Calculated properties

MgIr2Ga2 (P4/mbm, No. 127) / OFR2 / average DOS within approximately ±0.2 eV of the Fermi level: 0.246 states/eV per atom
Pd8SbP2(100) surface (C2/m, No. 12), 10.6-Å-thick slab / HSEsol (remark: doubtful) / average DOS within approximately ±0.2 eV of the Fermi level: 0.256 states/eV per atom
Zr4InGeN2 (P-6m2, No. 187) / HISS / average DOS within approximately ±0.2 eV of the Fermi level: 0.324 states/eV per atom
V5ZnC2 (Immm, No. 71) / PBEsol / average DOS within approximately ±0.2 eV of the Fermi level: 0.556 states/eV per atom / polycrystalline shear modulus in the Voigt-Reuss-Hill approximation: 100.2 GPa / polycrystalline Young's modulus (Hill): 261.9 GPa / ν_VRH: 0.307 / polycrystalline longitudinal elastic wave velocity v_l: 7.470 km s⁻¹ / v_t (polycrystal): 3.941 km s⁻¹
Mo2Ru3 (P3m1, No. 156), uniaxial [0001] strain of +1.5% / PBEsol / average DOS within approximately ±0.2 eV of the Fermi level: 0.918 states/eV per atom / energy difference ΔE with respect to the unstrained lattice: 4.605 meV/atom / σ (uniaxial, tension positive): 7.000 GPa
Ca2BiI (P4/mmm, No. 123) / WC / average DOS within approximately ±0.2 eV of the Fermi level: 0.088 states/eV per atom / polycrystalline shear modulus in the Voigt-Reuss-Hill approximation: 18.11 GPa / polycrystalline Young's modulus (Hill): 46.16 GPa / stiffness matrix element C11: 50.87 GPa / stiffness matrix element C12: 34.15 GPa / stiffness matrix element C13: 8.65 GPa
Y4AuAl3 (Pmm2, No. 25) / r2SCAN / average DOS within approximately ±0.2 eV of the Fermi level: 0.785 states/eV per atom
TiMo3 (Fm-3m, No. 225) / LDA / average DOS within approximately ±0.2 eV of the Fermi level: 0.744 states/eV per atom / average band velocity magnitude at E_F: 6.058 10⁵ m/s
VRuO4 (Cmmm, No. 65), cell parameters taken from TaRuO4 / r2SCAN / average DOS within approximately ±0.2 eV of the Fermi level: 0.626 states/eV per atom / spin polarization ratio near the Fermi energy: -52.57 % / maximum atom-resolved spin moment: 1.319 μB
Rh4Ni5 (I4/mmm) / PBEsol / average DOS within approximately ±0.2 eV of the Fermi level: 1.642 states/eV per atom / spin polarization ratio near the Fermi energy: -11.19 % / maximum atom-resolved spin moment: 0.597 μB
Co2Fe3 (C2/m, No. 12), biaxial ε_∥ = +2.4%, (001) plane / HSE06 / average DOS within approximately ±0.2 eV of the Fermi level: 0.249 states/eV per atom / spin polarization ratio near the Fermi energy: -9.76 % / maximum atom-resolved spin moment: 3.147 μB / energy difference ΔE with respect to the unstrained lattice: 14.27 meV/atom / average in-plane stress (σ_xx + σ_yy)/2 (tensile > 0): 7.803 GPa
CaMg2Cd2 (I4/mmm, No. 139), cell parameters taken from CaMg2Zn2 / r2SCAN / average DOS within approximately ±0.2 eV of the Fermi level: 0.488 states/eV per atom
AgCdBi (C2/m, No. 12), cell parameters taken from AgZnBi / AM05 / average DOS within approximately ±0.2 eV of the Fermi level: 0.270 states/eV per atom
V3Sn (P4/mmm) / r²SCAN+SOC / average DOS within approximately ±0.2 eV of the Fermi level: 0.818 states/eV per atom / average band velocity magnitude at E_F: 2.417 10⁵ m/s
VIrGa, (10-10)-oriented slab, with a thickness of about 12 Å, orientation given in the ordered crystal's own axes / r2SCAN / average DOS within approximately ±0.2 eV of the Fermi level: 0.771 states/eV per atom
Pb2In2S3Po2 (P-3m1, No. 164), biaxial ε_∥ = +1.6%, (0001) plane / rVV10 / average DOS within approximately ±0.2 eV of the Fermi level: 0.166 states/eV per atom